{"formula": "Ti3Nb2Al2", "sg": "R-3m", "xc": "PET-OMat-S (machine-learned potential)", "unit cell volume (hexagonal axes) [Å³]": 360.2, "number of atoms in the cell": 21, "volume per atom [Å³]": 17.15}